Q: What does r2SCAN+U give for trigonal CsCr(SO4)2 in P-3, trigonal?
A: The cell volume per atom is 15.0 Å^3/atom.